DFT (r2SCAN) run on Al1 B4 Ir4 Zn1 (space group C2/m, monoclinic) finished: volume of the unit cell (Z = 2) = 224.0 Å³, volume per atom = 11.20 Å³
DFT (r2SCAN) run on Bi1 Pd12 Y3 (space group P4/mmm, tetragonal) finished: unit cell volume (Z = 1) = 274.7 Å³
r2SCAN+SOC run on InRhF6 (space group R-3) finished: unit cell volume (hexagonal axes) = 313.8 Å³, number of atoms in the cell = 24, volume per atom = 13.07 Å³
SCAN run on B4NPAs2 (space group P-4m2) finished: conventional cell volume = 88.49 Å³, number of atoms in the cell = 8
optB88-vdW run on Cu3Au-type HfIr3 finished: cell volume = 62.62 Å³, number of atoms in the cell = 4
DFT (r2SCAN) run on Au4 Ca1 Mg2 Zn1 (space group R-3m, rhombohedral) finished: unit cell volume (hexagonal axes, Z = 3) = 461.8 Å³
r2SCAN+rVV10 run on Ge1 S1 Se1 (space group Pmm2, orthorhombic) finished: unit-cell volume (3 atoms) = 72.87 Å³
DFT (PBE) run on fcc Ni finished: unit cell volume = 43.60 Å³, number of atoms in the cell = 4
DFT (r2SCAN) run on S2 Y1 (space group C2/m, monoclinic) finished: volume of the unit cell = 275.8 Å³, number of formula units Z = 4
PET-MAD-S 1.6+D3(BJ) (machine-learned potential) run on BaZnOTe (space group Cmcm) finished: volume of the unit cell (16 atoms) = 366.0 Å³
DFT (PBEsol) run on CsNa2As (space group R-3m) finished: volume of the unit cell (hexagonal axes) = 400.6 Å³, number of atoms in the cell = 12, volume per atom = 33.39 Å³
PET-OMAD-S (machine-learned potential) run on C3 Cd2 Hg1 N6 (space group C2/m, monoclinic) finished: volume of the conventional unit cell = 319.5 Å³, number of atoms in the cell = 24
r2SCAN+rVV10 run on K2 O2 (space group C2/m, monoclinic) finished: volume of the conventional unit cell (24 atoms) = 442.8 Å³
r2SCAN+U run on MnIn(BF4)2 (space group P-3m1) finished: volume of the conventional unit cell (Z = 1) = 192.1 Å³
DFT (PBEsol) run on C1 Co3 Ga1 (space group Pm-3m, cubic) finished: conventional cell volume (Z = 1) = 50.08 Å³
PET-OMat-S (machine-learned potential) run on As1 Nb1 P1 Ta1 (space group Imm2, orthorhombic) finished: unit cell volume = 134.9 Å³, number of atoms in the cell = 8, volume per atom = 16.86 Å³
DFT (LDA) run on Ag6InAu (space group P4/mmm) finished: unit cell volume = 134.7 Å³, number of formula units Z = 1
PET-OMat-S (machine-learned potential) run on Pt3PdSiGe3 (space group Pm) finished: unit cell volume (Z = 1) = 131.4 Å³, volume per atom = 16.42 Å³
SCAN+rVV10 run on Hf1 Pb1 Se3 Te1 (space group P3m1, trigonal) finished: volume of the conventional unit cell (Z = 1) = 167.5 Å³
r2SCAN-L run on Fe1 Ti4 (space group I4/m, tetragonal) finished: cell volume V (10 atoms) = 153.4 Å³
MACE-MPA-0 (machine-learned potential) run on Mn1 Mo1 Ru2 Ta2 (space group I4mm, tetragonal) finished: cell volume (Z = 4) = 361.9 Å³, volume per atom = 15.08 Å³
BEEF-vdW run on Ba1 In4 Sr3 Zn4 (space group Pm, monoclinic) finished: unit cell volume = 347.6 Å³, number of formula units Z = 1, volume per atom = 28.97 Å³
r2SCANh run on Cu2 Ge1 Hg1 Se3 Te1 (space group Cm, monoclinic) finished: cell volume V = 390.4 Å³, number of formula units Z = 2, volume per atom = 24.40 Å³
DFT (PBEsol) run on Ca2SbCl (space group P3m1) finished: volume of the conventional unit cell = 132.4 Å³, number of formula units Z = 1